Calculated properties

With r²SCAN, we obtain for Mo2Rh5Ir (Amm2) an unscreened free-carrier plasma energy ħω_p of 4.82 eV, a smallest eigenvalue of the unscreened plasma frequency tensor of 4.70 eV, a lowest-energy plasmon of 10.13 eV, an opaque-surface solar absorptance α_sol of 33 %, a T_lum (film thickness 10 nm) of 7 % and a width of the hyperbolic region of 0.00 eV.
With r²SCAN, we obtain for Al₂GaZn₈ (No. 12) an unscreened free-carrier plasma energy ħω_p of 10.48 eV, a smallest eigenvalue of the unscreened plasma frequency tensor of 9.74 eV, a lowest-energy plasmon of 13.33 eV, a localised surface plasmon Q factor (−ε1/ε2) for 633 nm light of 2.8, an opaque-surface solar absorptance α_sol of 10 % and a T_lum (film thickness 10 nm) of 17 %.
With r²SCAN, we obtain for S₄SnY₆ (No. 63) an unscreened free-carrier plasma energy ħω_p of 2.22 eV, a smallest eigenvalue of the unscreened plasma frequency tensor of 1.69 eV, a lowest-energy plasmon of 15.73 eV, a localised surface plasmon Q factor (−ε1/ε2) for 633 nm light of 0.58, an opaque-surface solar absorptance α_sol of 45 % and a T_lum (film thickness 10 nm) of 48 %.
Calculations on Ir₃Mg₂Ta (No. 65) with r²SCAN yield an unscreened free-carrier plasma energy ħω_p of 2.92 eV, a smallest eigenvalue of the unscreened plasma frequency tensor of 1.97 eV, a lowest-energy plasmon of 18.74 eV, an opaque-surface solar absorptance α_sol of 46 %, a T_lum (film thickness 10 nm) of 25 % and a width of the hyperbolic region of 0.00 eV.
With r²SCAN, we obtain for AgBaIn₂Zn (No. 44) an unscreened free-carrier plasma energy ħω_p of 4.44 eV, a smallest eigenvalue of the unscreened plasma frequency tensor of 4.19 eV, a lowest-energy plasmon of 10.29 eV, a localised surface plasmon Q factor (−ε1/ε2) for 633 nm light of 0.12, an opaque-surface solar absorptance α_sol of 39 % and a T_lum (film thickness 10 nm) of 24 %.
Calculations on Ca4PtN (C2/c) with r²SCAN yield an unscreened free-carrier plasma energy ħω_p of 2.34 eV, a smallest eigenvalue of the unscreened plasma frequency tensor of 1.37 eV, a lowest-energy plasmon of 10.27 eV, a localised surface plasmon Q factor (−ε1/ε2) for 633 nm light of 0.23, an opaque-surface solar absorptance α_sol of 56 % and a T_lum (film thickness 10 nm) of 61 %.
With r²SCAN, we obtain for Al₂Au₃NiZr₂ (No. 156) an unscreened free-carrier plasma energy ħω_p of 3.01 eV, a smallest eigenvalue of the unscreened plasma frequency tensor of 1.86 eV, a lowest-energy plasmon of 14.02 eV, an opaque-surface solar absorptance α_sol of 50 %, a T_lum (film thickness 10 nm) of 21 % and a width of the hyperbolic region of 0.05 eV.
Calculations on SrHfTiIr2 (I-4m2) with r²SCAN yield an unscreened free-carrier plasma energy ħω_p of 2.81 eV, a smallest eigenvalue of the unscreened plasma frequency tensor of 2.65 eV, a lowest-energy plasmon of 9.55 eV, an opaque-surface solar absorptance α_sol of 51 %, a T_lum (film thickness 10 nm) of 28 % and a width of the hyperbolic region of 0.00 eV.
Calculations on AgAuZn₃ (No. 62) with r²SCAN yield an unscreened free-carrier plasma energy ħω_p of 6.68 eV, a smallest eigenvalue of the unscreened plasma frequency tensor of 6.19 eV, a lowest-energy plasmon of 10.31 eV, a localised surface plasmon Q factor (−ε1/ε2) for 633 nm light of 1.2, an opaque-surface solar absorptance α_sol of 21 % and a T_lum (film thickness 10 nm) of 23 %.
With r²SCAN+rVV10, we obtain for GaSn2Bi (R3m) an unscreened free-carrier plasma energy ħω_p of 7.29 eV, a smallest eigenvalue of the unscreened plasma frequency tensor of 6.25 eV, a lowest-energy plasmon of 13.57 eV, a localised surface plasmon Q factor (−ε1/ε2) for 633 nm light of 0.93, an opaque-surface solar absorptance α_sol of 22 % and a T_lum (film thickness 10 nm) of 15 %.
Calculations on BaAu2In5 (C2/m) with r²SCAN yield an unscreened free-carrier plasma energy ħω_p of 4.56 eV, a smallest eigenvalue of the unscreened plasma frequency tensor of 4.06 eV, a lowest-energy plasmon of 10.69 eV, a localised surface plasmon Q factor (−ε1/ε2) for 633 nm light of 0.57, an opaque-surface solar absorptance α_sol of 31 % and a T_lum (film thickness 10 nm) of 18 %.
Calculations on BIrTa (No. 51) with r²SCAN yield an unscreened free-carrier plasma energy ħω_p of 3.13 eV, a smallest eigenvalue of the unscreened plasma frequency tensor of 1.76 eV, an opaque-surface solar absorptance α_sol of 44 %, a T_lum (film thickness 10 nm) of 20 %, a width of the hyperbolic region of 0.00 eV and a mean ε2 over 800–2500 nm (interband only, no Drude term) of 36.